Calculated properties

When PbInBr2F (Pmmn, No. 59) is calculated with r2SCAN + spin-orbit coupling, the valence spin splitting is 0.00 meV, the valence spin splitting coefficient α is 0.00 eV Å, the conduction spin splitting is 0.00 meV and the conduction spin splitting coefficient α is 0.00 eV Å.